First-principles data

With r2SCAN meta-GGA, we obtain for Rh₃LaB₂ (P6/mmm, #191) a ρ of 9.52 g cm⁻³, an energy relative to the most stable decomposition products of 20 meV per atom, a cohesive energy per atom of 6.16 eV per atom and a total DOS at the Fermi energy of 0.48 per eV per atom.

Calculations on AgCo2F6 (P1) with r2SCAN+U yield a ρ of 4.81 g cm⁻³ and an energy relative to the most stable decomposition products of 32 meV per atom.